- Ru3Ta2Hf in P4/mmm: r²SCAN net magnetization 0.12 T, spin polarization ratio at the Fermi level 62 %
- Ga2Sr2Ge in C2/m: r²SCAN density of states at the Fermi level 0.25 per eV per atom
- MoHf2 in P-3m1: GGA-PBEsol C33 220.1 GPa, C44 46.49 GPa, Drude plasma energy ħω_p averaged over directions 4.258 eV, in-plane Drude plasma frequency 4.093 eV, Drude plasma energy ħω_p along the c axis 4.569 eV, directionally averaged resistivity–mean free path product 9.793 10⁻¹⁶ Ω m²
- Ru6PtNi2 in P-3m1: r²SCAN lattice constant a 2.667 Å, unit-cell edge length c 19.32 Å, volumetric mass density 12.82 g/cm³, nearest-neighbor distance averaged over all atoms 2.598 Å, minimum first-shell coordination distance d_min of Ru 2.581 Å, longest Ru bond length in the first coordination shell 2.801 Å
- Au4In3Sb in Pmm2: r²SCAN principal component of the electric field gradient at the antimony site -5.27 ×10²¹ V/m², electric field gradient asymmetry η at the antimony nucleus 0.69, Sb quadrupolar coupling constant CQ (absolute value) 69.2 MHz, highest Sb NQR frequency 19.3 MHz
- ZrCs2Br4Cl2 in C2/m: r2SCAN+rVV10 energy above hull (E_hull) 16 meV/atom, energy of cohesion 3.86 eV per atom, volumetric mass density 4.17 g/cm³
- double perovskite MoZnBa2O6, Zn-site Co (Co_Zn), in the growth that favours it most: r2SCAN with HSE06 band edges (remark: further charges may be stable) defect formation energy E^f for a mid-gap Fermi level -0.24 eV
- SnBa2GeO6 in P63/mmc: r²SCAN volumetric mass density 6.94 g/cm³, formation energy ΔEcp relative to the most competing phases 39 meV/atom, energy of cohesion 5.27 eV per atom
- ZrCu2Sn2 in I4/mmm: LDA lowest optical phonon frequency at Γ (imaginary shown as negative) 36.45 cm^-1
- ReOsO6, nanosheet, +0.8% biaxial strain in its plane: r²SCAN nearest-neighbor distance averaged over all atoms 1.822 Å, distance between the outermost atomic planes 6.157 Å, minimum first-shell coordination distance d_min of Re 1.688 Å, longest Re bond length in the first coordination shell 2.159 Å
- CuNb4Ge3 in I4/mcm: r²SCAN atomic volume 15.9 Å3/atom
- L12 AuCu3: r²SCAN principal component of the electric field gradient at the copper site 1.79 ×10²¹ V/m², electric field gradient asymmetry η at the copper nucleus 0.00, Cu quadrupolar coupling constant CQ (absolute value) 9.50 MHz, highest Cu NQR frequency 4.75 MHz, principal component of the electric field gradient at the gold site 0.00 ×10²¹ V/m²